First-principles data

Calculations on Bi2 O6 Te1 (Cmce, no. 64) with derived from HSE06, and from the study of self-trapping (r²SCAN, with the carrier's self-interaction removed), with any spin-orbit correction yield a calculated band gap (including any spin-orbit correction) minus the self-trapped electron level depth of 1.98 eV.